DFT results

* monoclinic BaCuSi2P3 in P2_1/m: PBEsol G_VRH 27.99 GPa, polycrystalline Young's modulus (Hill) 69.86 GPa, ν_VRH 0.248, v_L (polycrystal) 4.574 km s⁻¹, aggregate shear-wave velocity V_S 2.648 km s⁻¹
* orthorhombic RbCuMgS2 in Cmme: PBEsol G_VRH 9.88 GPa, polycrystalline Young's modulus (Hill) 26.28 GPa, ν_VRH 0.330, v_L (polycrystal) 3.410 km s⁻¹, aggregate shear-wave velocity V_S 1.718 km s⁻¹
* cubic AuCu7 in Fm-3m: EAM (force field) G_VRH 26.66 GPa, polycrystalline Young's modulus (Hill) 73.98 GPa, elastic stiffness coefficient c11 122.7 GPa, elastic stiffness coefficient c12 103.5 GPa, elastic stiffness coefficient c44 51.22 GPa, ν_VRH 0.388
* cubic MgZnTl2F6 in Fm-3m: PET-MAD-S 1.6 (machine-learned potential) G_VRH 36.64 GPa, polycrystalline Young's modulus (Hill) 95.10 GPa, ω_max(Γ) of the simulation cell 463.0 cm⁻¹, ν_VRH 0.298, v_L (polycrystal) 4.143 km s⁻¹, aggregate shear-wave velocity V_S 2.223 km s⁻¹
* monoclinic Mg2Zn3Se3TeS in Cm: PBEsol G_VRH 21.32 GPa, polycrystalline Young's modulus (Hill) 56.69 GPa, ω_max(Γ) of the simulation cell 336.8 cm⁻¹, Mg2Zn3Se3Te2–Mg2Zn3Se3S2 mixing energy (Cm endmembers as reference) 17.64 meV/atom, ν_VRH 0.330, v_L (polycrystal) 4.363 km s⁻¹
* La3AlO in P4/mmm: MACE-MPA-0 (machine-learned potential) G_VRH 20.96 GPa, polycrystalline Young's modulus (Hill) 55.86 GPa, elastic stiffness coefficient c11 84.44 GPa, elastic stiffness coefficient c12 38.90 GPa, elastic stiffness coefficient c13 50.84 GPa, elastic stiffness coefficient c33 57.01 GPa
* tetragonal Sr2BiI in P4/mmm: PBEsol G_VRH 15.47 GPa, polycrystalline Young's modulus (Hill) 39.18 GPa, elastic stiffness coefficient c11 41.83 GPa, elastic stiffness coefficient c12 28.27 GPa, elastic stiffness coefficient c13 6.28 GPa, elastic stiffness coefficient c33 89.38 GPa
* Ti2HfC3 in Immm: PET-OMat-S (machine-learned potential) G_VRH 154.8 GPa, polycrystalline Young's modulus (Hill) 383.6 GPa, ν_VRH 0.239, v_L (polycrystal) 7.618 km s⁻¹, aggregate shear-wave velocity V_S 4.461 km s⁻¹, Θ_D (elastic) 661.4 K
* tetragonal AuGaTe2 in I-42d: PBEsol G_VRH 20.55 GPa, polycrystalline Young's modulus (Hill) 54.82 GPa, elastic stiffness coefficient c11 72.89 GPa, elastic stiffness coefficient c12 47.01 GPa, elastic stiffness coefficient c13 46.20 GPa, elastic stiffness coefficient c33 69.59 GPa
* Ta3Nb2CN4 in P-6m2: PET-OMat-S (machine-learned potential) G_VRH 200.7 GPa, polycrystalline Young's modulus (Hill) 498.5 GPa, elastic stiffness coefficient c11 583.9 GPa, elastic stiffness coefficient c12 180.6 GPa, elastic stiffness coefficient c13 159.2 GPa, elastic stiffness coefficient c33 740.1 GPa
* Sc4PdCu2Ga in R-3m: PET-OMAD-S (machine-learned potential) G_VRH 41.96 GPa, polycrystalline Young's modulus (Hill) 109.6 GPa, elastic stiffness coefficient c11 158.4 GPa, elastic stiffness coefficient c12 68.99 GPa, elastic stiffness coefficient c13 55.47 GPa, elastic stiffness coefficient c33 172.6 GPa
* orthorhombic Sc2Se3 in Pnma: rVV10 G_VRH 35.07 GPa, polycrystalline Young's modulus (Hill) 90.55 GPa, ν_VRH 0.291, v_L (polycrystal) 4.885 km s⁻¹, aggregate shear-wave velocity V_S 2.652 km s⁻¹
* Ba2CaS3 in P-3m1: r²SCAN G_VRH 28.75 GPa, polycrystalline Young's modulus (Hill) 72.10 GPa, elastic stiffness coefficient c11 81.75 GPa, elastic stiffness coefficient c12 28.27 GPa, elastic stiffness coefficient c13 34.27 GPa
* hexagonal Ru5Ir in P-62m: PET-MAD-S 1.6 (machine-learned potential) G_VRH 156.5 GPa, polycrystalline Young's modulus (Hill) 392.6 GPa, elastic stiffness coefficient c11 484.2 GPa, elastic stiffness coefficient c12 154.6 GPa, elastic stiffness coefficient c13 140.2 GPa, elastic stiffness coefficient c33 566.4 GPa
* tetragonal CdAs2 in I4_122: PBEsol G_VRH 20.32 GPa, polycrystalline Young's modulus (Hill) 53.02 GPa, elastic stiffness coefficient c11 50.88 GPa, elastic stiffness coefficient c12 38.75 GPa, elastic stiffness coefficient c13 37.01 GPa
* Na2YAgBr6 in R3: r²SCAN G_VRH 6.23 GPa, polycrystalline Young's modulus (Hill) 16.14 GPa, elastic stiffness coefficient c11 27.19 GPa, elastic stiffness coefficient c12 11.69 GPa, elastic stiffness coefficient c13 6.79 GPa, elastic stiffness coefficient c33 17.42 GPa